Calculated properties

ZnPbPAs (space group I212121) | DFT-PBE | cell volume (Z = 4) 418.4 Å³
Co2Cu (space group I4/mcm) | EAM (force field) | cell volume 145.1 Å³ | number of formula units Z 4
InGa4NAs4 (space group R3m) | GFN1-xTB (tight binding) | cell volume (hexagonal axes) 646.8 Å³ | number of atoms in the cell 30 | volume per atom 21.56 Å³
rock-salt titanium(IV) carbide (space group Fm-3m) | DFT-r2SCAN | cell volume 81.06 Å³ | number of formula units Z 4
Ir5Sn7 (space group I4mm) | DFT-r2SCAN | cell volume (24 atoms) 478.6 Å³
GeSc2Se2Te2 (space group I-4m2) | DFT-r2SCAN | cell volume 372.0 Å³ | number of formula units Z 2
Ba3PdO4 (space group R-3c) | DFT-PBEsol | cell volume (hexagonal axes, 48 atoms) 880.7 Å³
FeAuGa2 (space group P4/mmm) | DFT-PBE | cell volume 59.14 Å³ | number of formula units Z 1